Computed values

Q: What does DFT-r2SCAN give for monoclinic Ca₂F₇In (space group P2₁/c)?
A: The average atomic basin volume of calcium from Bader analysis is 11.4 Å3, the average atomic basin volume of indium from Bader analysis is 10.7 Å3 and the average atomic basin volume of fluorine from Bader analysis is 12.9 Å3.

Q: What does DFT-r2SCAN give for tetragonal Ni₅Pt₄Rh (space group P4/mmm)?
A: The average atomic basin volume of nickel from Bader analysis is 10.0 Å3, the average atomic basin volume of rhodium from Bader analysis is 14.7 Å3 and the average atomic basin volume of platinum from Bader analysis is 16.3 Å3.

Task: estimate the DFT-r2SCAN result for orthorhombic Cu₂MgSrZn (space group Imm2).
Answer: average atomic basin volume of strontium from Bader analysis 19.3 Å3, average atomic basin volume of magnesium from Bader analysis 7.9 Å3, average atomic basin volume of copper from Bader analysis 23.8 Å3 and average atomic basin volume of zinc from Bader analysis 25.7 Å3

Task: estimate the DFT-r2SCAN result for monoclinic As₄Hf₂Ni₂Pd₂Ti (space group Pm).
Answer: average atomic basin volume of hafnium from Bader analysis 13.4 Å3, average atomic basin volume of titanium from Bader analysis 10.4 Å3, average atomic basin volume of nickel from Bader analysis 12.8 Å3, average atomic basin volume of palladium from Bader analysis 18.4 Å3 and average atomic basin volume of arsenic from Bader analysis 20.4 Å3

Task: estimate the r2SCAN+rVV10 result for monoclinic Er₂K₃PrSe₆ (space group C2/m).
Answer: average atomic basin volume of potassium from Bader analysis 21.3 Å3, average atomic basin volume of praseodymium from Bader analysis 20.5 Å3, average atomic basin volume of erbium from Bader analysis 15.8 Å3 and average atomic basin volume of selenium from Bader analysis 38.5 Å3

Q: What does r2SCAN+rVV10 give for monoclinic AsLa₃NSb (space group P2₁/m)?
A: The average atomic basin volume of lanthanum from Bader analysis is 25.6 Å3, the average atomic basin volume of antimony from Bader analysis is 52.8 Å3, the average atomic basin volume of arsenic from Bader analysis is 38.7 Å3 and the average atomic basin volume of nitrogen from Bader analysis is 17.1 Å3.

Task: estimate the DFT-r2SCAN result for monoclinic Cs₃ScF₆ (tricesium hexafluoroscandate) (space group P2₁/c).
Answer: average atomic basin volume of cesium from Bader analysis 36.2 Å3, average atomic basin volume of scandium from Bader analysis 8.1 Å3 and average atomic basin volume of fluorine from Bader analysis 17.4 Å3

Task: estimate the DFT-r2SCAN result for C15 Co₂Hf (space group Fd-3m).
Answer: average atomic basin volume of hafnium from Bader analysis 13.6 Å3 and average atomic basin volume of cobalt from Bader analysis 13.7 Å3